{"compound": "Nb2W5", "space_group": "#12", "method": "DFT (PBE)", "volume of the conventional unit cell [Å³]": 233.5, "number of atoms in the cell": 14, "volume per atom [Å³]": 16.68}
{"compound": "KI2", "space_group": "#12", "method": "MACE-MPA-0 (machine-learned potential)", "volume of the conventional unit cell (Z = 4) [Å³]": 652.9}
{"compound": "CsCeCdSe3", "space_group": "#63", "method": "RPBE", "volume of the conventional unit cell [Å³]": 896.6, "number of formula units Z": 4}
{"compound": "Na4MgNi3O8", "space_group": "#166", "method": "r2SCAN meta-GGA", "volume of the conventional unit cell (hexagonal axes, 48 atoms) [Å³]": 468.5}
{"compound": "Rb3Y3PaSe8", "space_group": "R-3m", "method": "r2SCAN+rVV10", "volume of the conventional unit cell (hexagonal axes) [Å³]": 1450, "number of atoms in the cell": 45}
{"compound": "B3AlN4", "space_group": "#156", "method": "DFT (PBEsol)", "volume of the conventional unit cell [Å³]": 55.95, "number of atoms in the cell": 8}
{"compound": "CuIn2SbSe2", "space_group": "#22", "method": "DFT (PBEsol)", "volume of the conventional unit cell (Z = 4) [Å³]": 658.2, "volume per atom [Å³]": 27.42}
{"compound": "TiRhSi", "space_group": "#62", "method": "r2SCAN meta-GGA", "volume of the conventional unit cell (Z = 4) [Å³]": 172.0, "volume per atom [Å³]": 14.33}